Calculated properties

SrAl2O4 (C2) was studied in DFT-r2SCAN, where its volume of the conventional unit cell (28 atoms) equals 386.7 Å³.
AlGaS2Se (Cmc21) was studied in r²SCAN+D3(BJ), where its unit cell volume equals 410.2 Å³, its number of atoms in the cell equals 20 and its volume per atom equals 20.51 Å³.
Within DFT-r2SCAN, tetragonal BeZr2Ge3Se (#129) is found to have a cell volume (Z = 2) of 241.6 Å³.
Within PET-OMat-S (machine-learned potential), Ti4PdCu (Cmmm) is found to have a volume of the conventional unit cell (12 atoms) of 190.1 Å³.
orthorhombic Al8CuRu3 (#71) was studied in DFT-PBEsol, where its conventional cell volume (24 atoms) equals 330.9 Å³.
Within PET-OMat-S (machine-learned potential), tetragonal Gd2SiWO8 (#82) is found to have a volume of the unit cell of 296.6 Å³, a number of atoms in the cell of 24 and a volume per atom of 12.36 Å³.
triclinic SnGeSi2O8 (#1) was studied in PET-OMAD-S (machine-learned potential), where its unit cell volume equals 183.5 Å³ and its number of formula units Z equals 1.
Y3ZnTe (C2/m) was studied in r²SCAN+rVV10, where its cell volume V equals 539.4 Å³, its number of atoms in the cell equals 20 and its volume per atom equals 26.97 Å³.
Within PBE+D3(BJ), rhombohedral ReSTe (#160) is found to have a cell volume V (hexagonal axes, Z = 3) of 177.1 Å³.
Within DFT-PBEsol, trigonal Cu4GeSiO8 (#156) is found to have a volume of the conventional unit cell of 147.4 Å³, a number of formula units Z of 1 and a volume per atom of 10.53 Å³.
Within DFT-r2SCAN, orthorhombic InAl2Y6Ag3 (#71) is found to have a unit cell volume (Z = 2) of 589.0 Å³ and a volume per atom of 24.54 Å³.
monoclinic Pd5Si (#12) was studied in SevenNet-l3i5 (machine-learned potential), where its unit cell volume equals 180.4 Å³ and its number of formula units Z equals 2.
Within DFT-r2SCAN, orthorhombic K2InCl5·H2O (#62) is found to have a conventional cell volume (Z = 4) of 1009 Å³.
orthorhombic FeK3O4 (#42) was studied in r²SCAN+U, where its unit cell volume equals 548.2 Å³ and its number of atoms in the cell equals 32.
cubic TaPtF6 (#225) was studied in DFT-r2SCAN, where its unit-cell volume equals 648.2 Å³ and its number of formula units Z equals 4.
orthorhombic Na2TeO4 (#70) was studied in DFT-PBE, where its volume of the conventional unit cell (Z = 8) equals 908.4 Å³.
Within SevenNet-0 (machine-learned potential), B2 MnNi is found to have a conventional cell volume (Z = 1) of 24.80 Å³.
Within DFT-PBEsol, orthorhombic Au2CuAg5 (#25) is found to have a volume of the conventional unit cell (Z = 1) of 128.8 Å³.
Within DFT-r2SCAN, monoclinic Al3GaAsP2Sb (#8) is found to have a cell volume of 369.6 Å³, a number of atoms in the cell of 16 and a volume per atom of 23.10 Å³.
hexagonal PbCsTeF (#187) was studied in DFT-r2SCAN, where its unit-cell volume (Z = 1) equals 131.6 Å³.
Within PBE+D3(BJ), rhombohedral Ga2SeS (#160) is found to have a unit-cell volume (hexagonal axes) of 274.1 Å³, a number of formula units Z of 3 and a volume per atom of 22.85 Å³.
Within r²SCAN+rVV10, Rb2CaUSe4 (P2/m) is found to have a unit cell volume of 249.0 Å³ and a number of atoms in the cell of 8.
cubic SnAlV6 (#200) was studied in SevenNet-0 (machine-learned potential), where its volume of the conventional unit cell (8 atoms) equals 116.9 Å³ and its volume per atom equals 14.62 Å³.
Within DFT (LDA), Na4Mg2SeS3 (Fmm2) is found to have a conventional cell volume (40 atoms) of 982.0 Å³.